Simulation summary

[r2SCAN] YRh2Sb (P21/m): volume = 19 Å³ per atom